{"compound": "Ca3 Mg1 Se4", "space_group": "P4/mmm", "method": "r2SCAN+rVV10", "average volume per atom [Å³ per atom]": 24.5}
{"compound": "GeSiSe4", "space_group": "I-4", "method": "r2SCAN+rVV10", "average volume per atom [Å³ per atom]": 26.3}
{"compound": "Pt0.762Ir0.238S2", "space_group": "P-3m1", "system": "random alloy", "method": "r2SCAN+rVV10", "average volume per atom [Å³ per atom]": 17.6}
{"compound": "O6 Sb1 Sr1 Ta1", "space_group": "P312", "method": "r2SCAN", "average volume per atom [Å³ per atom]": 14.6}